{"compound": "intermetallic AgCuSn", "space_group": "I4/mmm", "method": "PET-OMAD-S (machine-learned potential)", "unit cell volume (12 atoms) [Å³]": 212.7}
{"compound": "Al6BAs7", "space_group": "R3m", "method": "GFN1-xTB (tight binding)", "unit cell volume (hexagonal axes) [Å³]": 859.8, "number of atoms in the cell": 42}
{"compound": "Cs2AgCoI6 (cesium silver cobalt iodide)", "space_group": "P-3m1", "method": "DFT-r2SCAN", "unit cell volume (Z = 1) [Å³]": 404.1}
{"compound": "ScWO4 (scandium tungsten oxide)", "space_group": "Cmmm", "method": "PET-OMAD-S (machine-learned potential)", "unit cell volume [Å³]": 137.9, "number of atoms in the cell": 12}
{"compound": "L12 Ni3Fe", "space_group": "Pm-3m", "method": "DFT-PBE", "unit cell volume [Å³]": 44.49, "number of formula units Z": 1, "volume per atom [Å³]": 11.12}
{"compound": "Zn4SnGeSi2N8", "space_group": "P1", "method": "PET-OMat-S (machine-learned potential)", "unit cell volume [Å³]": 186.4, "number of formula units Z": 1}
{"compound": "SnCoO2 (tin cobalt oxide)", "space_group": "Pmmm", "method": "SevenNet-l3i5 (machine-learned potential)", "remark": "doubtful", "unit cell volume [Å³]": 49.91, "number of atoms in the cell": 4}
{"compound": "intermetallic Mg2Cu3Al", "space_group": "R-3m", "method": "DFT-r2SCAN", "unit cell volume (hexagonal axes) [Å³]": 262.8, "number of formula units Z": 3, "volume per atom [Å³]": 14.60}
{"compound": "KBiF6", "space_group": "P42/mcm", "method": "DFT-r2SCAN", "unit cell volume [Å³]": 280.8, "number of formula units Z": 2}
{"compound": "GaIn6As5Sb2", "space_group": "R3m", "method": "PET-MAD-S 1.6 (machine-learned potential)", "unit cell volume (hexagonal axes) [Å³]": 1236, "number of formula units Z": 3}
{"compound": "InAl3PSb3", "space_group": "Pmm2", "method": "MACE-MPA-0 (machine-learned potential)", "unit cell volume [Å³]": 228.0, "number of formula units Z": 1, "volume per atom [Å³]": 28.50}
{"compound": "intermetallic YNi3", "space_group": "P-4m2", "method": "DFT-r2SCAN", "unit cell volume [Å³]": 168.8, "number of formula units Z": 3}
{"compound": "MoVS4 (molybdenum vanadium sulfide)", "space_group": "Pmmn", "method": "PBE+D3(BJ)", "unit cell volume (Z = 2) [Å³]": 200.8}
{"compound": "NaSbTe2", "space_group": "P4mm", "method": "DFT-PBEsol", "unit cell volume [Å³]": 122.7, "number of formula units Z": 1, "volume per atom [Å³]": 30.67}
{"compound": "In2Al2As3Bi", "space_group": "Pm", "method": "DFT-r2SCAN", "unit cell volume [Å³]": 221.8, "number of formula units Z": 1}
{"compound": "Cs3BiO4", "space_group": "Imm2", "method": "MACE-MPA-0+D3(BJ) (machine-learned potential)", "unit cell volume (Z = 2) [Å³]": 447.3}